Simulation summary

[r2SCAN+rVV10] SrMg2As2(0001)/Cu2CdSnTe4(101) stack: work of interfacial separation = 0.695 J/m², closest atomic contact across the interface = 2.69 Å, interfacial dipole energy = -1.17 eV
[PET-OMat-S+D3(BJ) (machine-learned potential)] CsBiSTe (R3m): lowest zone-centre optic mode frequency (negative when imaginary) = 43.86 cm⁻¹, directionally averaged lattice thermal conductivity κ_L at room temperature = 1.427 W/mK, κ_L perpendicular to c at room temperature = 1.514 W/mK, c-axis component of the lattice thermal conductivity tensor at room temperature = 1.254 W/mK, κ_l,avg (300 K, no isotope scattering) = 1.430 W/mK
[BEEF-vdW] Sr3ScTi2O9 (P-3m1), zirconium incorporated on the strontium sublattice (Zr_Sr) (site 2 of 2), substituted fraction x = 1/6: substitutional energy = -1.76 eV
[HSE] Ga2TeSe4(110) surface (I4/m), terminated by a half-occupied layer of Te over Se, from the bulk band edges: VBM depth below vacuum = 5.68 eV
[r²SCAN] Ca3Ga3Sn2O12 (Ia-3d): bulk modulus = 129 GPa
[HSE] In2PSb (R3m), P = 1.5 GPa: computed E_gap = 0.00 eV
[r²SCAN] wurtzite GaN, [1-100], [11-20] shear strain component = +4.5%: lowest zone-centre optic mode frequency (negative when imaginary) = 140.0 cm⁻¹
[r2SCAN and r2SCAN+rVV10] RuC4O4 (Ibam): frequency of the highest polar LO mode = 2099 cm⁻¹